First-principles data

According to vdW-DF3-opt2, the (10$\bar{1}$0) facet of Hf$_3$C$_2$N in No. 164 (11.2 Å film) has a workfunction of 4.59 eV. At the r²SCAN level, the (11$\bar{2}$1) facet of GdRh$_3$B$_2$ in No. 191 (GdRh$_2$B$_2$ termination above Rh) shows a workfunction of 4.11 eV. At the r²SCAN level, the (010) facet of LaPdGe$_2$ in No. 63 (a half-occupied layer of La termination above Pd) shows a workfunction of 2.05 eV. According to r²SCAN, the (101) facet of BaAg in No. 62 (Ba termination above Ba and Ag) has a workfunction of 2.19 eV. According to r²SCAN, the (001) facet of Mg$_2$B$_{24}$C in No. 118 (Mg termination above 2 B) has a workfunction of 4.40 eV. According to r²SCAN, the (112) facet of Sc$_2$Rh$_3$Au$_3$ in No. 47 has a workfunction of 4.58 eV. According to r²SCAN, the (021) facet of LaPtIn$_2$ in No. 63 has a workfunction of 3.47 eV. At the r²SCAN level, the (130) surface of CrZn5 in Cmmm shows a workfunction of 4.33 eV. At the HSE06 level, the (100) facet of YRh$_2$Sn in No. 139 (11.1 Å film) (remark: doubtful) shows a workfunction of 3.62 eV. At the GGA-PBEsol level, the (0001) surface of Ni2In2Al in P-3m1 (no spin) shows a workfunction of 4.16 eV. According to r²SCAN, the (10-11) surface of IrSn4 in P3121 (ending in Sn (out of 4 Sn) over Sn) has a workfunction of 4.07 eV. At the r²SCAN level, the (100) facet of Zr$_2$NbZn in No. 123 (2 Zr termination above NbZn) shows a workfunction of 3.43 eV.